First-principles data

With r²SCAN, we obtain for AgCuZn2 (P63/mmc) a unit cell volume of 119.3 Å³, a number of formula units Z of 2 and a volume per atom of 14.92 Å³.
With HSE06, we obtain for SnPdAu2 (No. 160) a unit cell volume (hexagonal axes) of 240.1 Å³ and a number of formula units Z of 3.